DFT results

| formula | space group | observed | theory | remark | result |
|---|---|---|---|---|---|
| InGeSe3 | P-31m, #162 | - | hybrid DFT (HSE06) | - | calculated smallest direct gap 1.73 eV |
| WO3N | I4mm, #107 | - | r2SCAN+D4 | - | calculated smallest direct gap 1.08 eV |
| PbSnS3 | Pnma | band gap 1.05 eV (orthorhombic) | DFT (r2SCAN) | - | calculated smallest direct gap 1.39 eV |
| Ba2SrSi3O9 | Cmc21, #36 | - | DFT (r2SCAN) | - | calculated smallest direct gap 4.65 eV |
| Sr5Cu2F12 | I4/mmm, #139 | - | hybrid DFT (HSE06) | - | calculated smallest direct gap 3.58 eV |
| Ba2Nb3VO12 | P1, #1 | - | DFT (r2SCAN) | - | calculated smallest direct gap 2.82 eV |
| Rb2Be2O3 | C2/c, #15 | - | hybrid DFT (HSE06) | - | calculated smallest direct gap 4.62 eV |
| scandium monoarsenide (ScAs) | F-43m, #216 | - | hybrid DFT (HSE06) | - | calculated smallest direct gap 2.35 eV; density 3.51 g cm⁻³ |
| CsPb2ReO6 | P21/m, #11 | - | hybrid DFT (HSE06) | - | calculated smallest direct gap 2.64 eV |
| NbNCl2 | P21/m | - | hybrid DFT (HSE06) | - | calculated smallest direct gap 3.20 eV |
| HfZr2O6 | C2/m, #12 | - | r2SCANh | - | calculated smallest direct gap 5.12 eV; density 7.28 g cm⁻³; energy relative to competing phases 86 meV/atom |
| B2SO6 | P43212, #96 | - | PBE0 | - | calculated smallest direct gap 9.33 eV; density 2.60 g cm⁻³; energy relative to competing phases 98 meV/atom |
| CsAlF4 | I41/a | - | DFT (r2SCAN) | - | calculated smallest direct gap 7.92 eV |
| Rb2GeBr6 | Fm-3m, #225 | - | hybrid DFT (HSE06) | - | calculated smallest direct gap 1.59 eV |
| SnCl3 | R-3, #148 | - | hybrid DFT (HSE06) | - | calculated smallest direct gap 2.97 eV |
| MgAl2GeO6 | R3, #146 | - | DFT (r2SCAN) | - | calculated smallest direct gap 5.08 eV |
| Li3BaCuSe3 | R3m | - | hybrid DFT (HSE06) | - | calculated smallest direct gap 2.65 eV |
| CsAc2CuSeS3 | Cmcm, #63 | - | hybrid DFT (HSE06) | - | calculated smallest direct gap 2.17 eV |
| MgIn2Te3 | Cmcm | - | r2SCAN+rVV10 | - | calculated smallest direct gap 0.89 eV |
| K4Sb3AsO12 | R-3m, #166 | - | hybrid DFT (HSE06) | - | calculated smallest direct gap 2.84 eV |
| cobalt(III) oxide hydroxide (CoO(OH)) | R3m, #160 | - | r2SCAN+rVV10 | - | calculated smallest direct gap 1.85 eV |
| tungsten(IV) oxide (WO2) | R3m, #160 | - | DFT-PBE | - | calculated smallest direct gap 1.75 eV |
| mercuric silicofluoride (HgSiF6) | R-3, #148 | - | hybrid DFT (HSE06) | - | calculated smallest direct gap 5.54 eV |
| BaMg2As2 | I4/mmm, #139 | - | hybrid DFT (HSE06) | - | calculated smallest direct gap 1.71 eV |
| Ra2Ca2Bi2O | P63/mmc | - | hybrid DFT (HSE06) | - | calculated smallest direct gap 1.54 eV |
| PBrCl4 | R3m, #160 | - | r2SCAN+D4 | - | calculated smallest direct gap 3.24 eV |
| Pb2HfTiO6 | Pmm2, #25 | - | hybrid DFT (HSE06) | - | calculated smallest direct gap 3.73 eV; density 8.97 g cm⁻³; energy relative to competing phases 34 meV/atom |
| In2TaBrF6 | P-3 | - | hybrid DFT (HSE06) | - | calculated smallest direct gap 2.70 eV |
| NaAgBr4 | P21/c, #14 | - | HSEsol | - | calculated smallest direct gap 1.48 eV; density 4.17 g cm⁻³; energy relative to competing phases 83 meV/atom |
| Mg2SiS4 | I-4 | - | hybrid DFT (HSE06) | - | calculated smallest direct gap 4.34 eV |
| monoclinic dysprosium sesquioxide | C2/m, #12 | Dy2O3 (Ia-3): band gap 4.9 eV | DFT-PBEsol | 4f levels left out | calculated smallest direct gap 4.14 eV |
| RbLiZnO2 | I-4m2, #119 | - | hybrid DFT (HSE06) | - | calculated smallest direct gap 4.03 eV |